First-principles data

Formula  Symmetry  Method  Tc for a Coulomb pseudopotential of 0.10 with 4f moments neglected [K]  Tc for a Coulomb pseudopotential of 0.16 with 4f moments neglected [K]
Ho2CdGe2  P4/mbm  DFT-r2SCAN  0.00  0.00
PrRuGe  P4/nmm  DFT-r2SCAN  1.7  0.50